Computed values

When Rb3Ca2Cl7 [I4/mmm] is calculated with diffusion Monte Carlo on cohesion (with LDA's fixed nodes), the DMC atomization energy per atom is 3.84 eV/atom.

When Al4 As4 Cd1 S1 [R3m] is calculated with diffusion Monte Carlo on cohesion (with LDA's fixed nodes), the DMC atomization energy per atom is 3.70 eV/atom.

We ran diffusion Monte Carlo on cohesion (with LDA's fixed nodes) on Mg1 N4 O1 Sc4 [I4/m] and found that its DMC atomization energy per atom is 6.16 eV/atom.

We ran diffusion Monte Carlo on cohesion (with LDA's fixed nodes) on YTeBr [Pmmn] and found that its DMC atomization energy per atom is 4.63 eV/atom.

When ordered MgSe0.8S0.2 [R-3m] is calculated with diffusion Monte Carlo on cohesion (with LDA's fixed nodes), the DMC atomization energy per atom is 3.62 eV/atom.